Computed values

At the DFT (r2SCAN) level, BaMgAg$_2$Ga [Imm2] shows a field gradient Vzz (Ba) of -3.46 ×10²¹ V/m², a field gradient's asymmetry (Ba) of 0.50, a quadrupole coupling size (Ba) of 19.7 MHz, a highest NQR line (Ba) of 10.3 MHz, a field gradient Vzz (Mg) of 0.90 ×10²¹ V/m² and a field gradient's asymmetry (Mg) of 0.66.

At the DFT (r2SCAN) level, SrIr4In2Ge4 [I-42m] shows a field gradient Vzz (Sr) of 1.94 ×10²¹ V/m², a field gradient's asymmetry (Sr) of 0.00, a quadrupole coupling size (Sr) of 14.3 MHz, a highest NQR line (Sr) of 2.38 MHz, a field gradient Vzz (In) of -22.8 ×10²¹ V/m² and a field gradient's asymmetry (In) of 0.53.

According to DFT (r2SCAN), Y$_2$CoPdGe$_4$ [Amm2] has a field gradient Vzz (Co) of -0.39 ×10²¹ V/m², a field gradient's asymmetry (Co) of 0.21, a quadrupole coupling size (Co) of 3.92 MHz, a highest NQR line (Co) of 0.837 MHz, a field gradient Vzz (Pd) of -2.88 ×10²¹ V/m² and a field gradient's asymmetry (Pd) of 0.01.

At the r2SCAN+U level, AgScCr$_2$O$_7$ [C2] shows a field gradient Vzz (Ag) of 8.11 ×10²¹ V/m², a field gradient's asymmetry (Ag) of 0.76, a field gradient Vzz (Sc) of -1.41 ×10²¹ V/m², a field gradient's asymmetry (Sc) of 0.18, a quadrupole coupling size (Sc) of 7.50 MHz and a highest NQR line (Sc) of 1.60 MHz.

According to DFT (r2SCAN), YRuSb [Pnma] has a field gradient Vzz (Y) of -5.31 ×10²¹ V/m², a field gradient's asymmetry (Y) of 0.48, a field gradient Vzz (Ru) of 7.37 ×10²¹ V/m², a field gradient's asymmetry (Ru) of 0.84, a quadrupole coupling size (Ru) of 81.9 MHz and a highest NQR line (Ru) of 22.3 MHz.

At the r2SCAN+U level, CsFePO$_4$·6H$_2$O [Imm2] shows a field gradient Vzz (Cs) of 1.55 ×10²¹ V/m², a field gradient's asymmetry (Cs) of 0.79, a quadrupole coupling size (Cs) of 0.129 MHz, a highest NQR line (Cs) of 0.026 MHz, a field gradient Vzz (Fe) of 20.3 ×10²¹ V/m² and a field gradient's asymmetry (Fe) of 0.02.

According to r2SCAN+rVV10, K$_2$Th$_2$PuTe$_6$ [C2/m] has a field gradient Vzz (K) of -0.67 ×10²¹ V/m², a field gradient's asymmetry (K) of 0.07, a quadrupole coupling size (K) of 0.973 MHz, a highest NQR line (K) of 0.487 MHz, a field gradient Vzz (Th) of 1.75 ×10²¹ V/m² and a field gradient's asymmetry (Th) of 0.25.

According to DFT (r2SCAN), AgPb(SeO$_3$)$_2$ [C2/c] has a field gradient Vzz (Ag) of 0.84 ×10²¹ V/m², a field gradient's asymmetry (Ag) of 0.91, a field gradient Vzz (Pb) of -2.10 ×10²¹ V/m², a field gradient's asymmetry (Pb) of 0.70, a field gradient Vzz (Se) of -34.4 ×10²¹ V/m² and a field gradient's asymmetry (Se) of 0.15.

According to DFT (r2SCAN), PdAgAu$_4$ [P-1] has a field gradient Vzz (Pd) of -1.40 ×10²¹ V/m², a field gradient's asymmetry (Pd) of 0.35, a quadrupole coupling size (Pd) of 22.4 MHz, a highest NQR line (Pd) of 6.56 MHz, a field gradient Vzz (Ag) of 2.17 ×10²¹ V/m² and a field gradient's asymmetry (Ag) of 0.27.

According to DFT (r2SCAN), Sr$_3$Ag$_2$Au$_9$ [Immm] has a field gradient Vzz (Ag) of 4.95 ×10²¹ V/m² and a field gradient's asymmetry (Ag) of 0.93.

At the DFT (r2SCAN) level, ScAgSi [Pnma] shows a field gradient Vzz (Si) of 2.99 ×10²¹ V/m² and a field gradient's asymmetry (Si) of 0.28.

At the r2SCAN+U level, Mn2SnV3(PO4)6 [P1] shows a field gradient Vzz (Sn) of -1.06 ×10²¹ V/m² and a field gradient's asymmetry (Sn) of 0.61.

At the DFT (r2SCAN) level, V$_2$CoPtH [P4/mmm] shows a field gradient Vzz (V) of -2.22 ×10²¹ V/m², a field gradient's asymmetry (V) of 0.59, a quadrupole coupling size (V) of 2.79 MHz, a highest NQR line (V) of 0.575 MHz, a field gradient Vzz (Co) of 4.90 ×10²¹ V/m² and a field gradient's asymmetry (Co) of 0.32.

According to DFT (r2SCAN), La$_2$Au$_3$Ga$_6$ [P-62m] has a field gradient Vzz (La) of -4.83 ×10²¹ V/m², a field gradient's asymmetry (La) of 0.00, a quadrupole coupling size (La) of 24.1 MHz and a highest NQR line (La) of 5.16 MHz.

According to DFT (r2SCAN), V2Pd9Ag [P4/mmm] has a field gradient Vzz (V) of -0.87 ×10²¹ V/m², a field gradient's asymmetry (V) of 0.00, a quadrupole coupling size (V) of 1.10 MHz, a highest NQR line (V) of 0.235 MHz, a field gradient Vzz (Ag) of 2.05 ×10²¹ V/m² and a field gradient's asymmetry (Ag) of 0.00.

According to DFT (r2SCAN), W3Mo3Al2 [R32] has a field gradient Vzz (W) of 14.5 ×10²¹ V/m², a field gradient's asymmetry (W) of 0.02, a field gradient Vzz (Mo) of 6.93 ×10²¹ V/m², a field gradient's asymmetry (Mo) of 0.01, a quadrupole coupling size (Mo) of 3.69 MHz and a highest NQR line (Mo) of 1.11 MHz.